Within MACE-MPA-0+D3(BJ) (machine-learned potential), SnZnCdO4 in No. 26 (remark: doubtful: it relaxed to a cell whose proportions differ from the given one's by over 8%) is found to have a unit cell volume of 169.3 Å³ and a number of atoms in the cell of 14.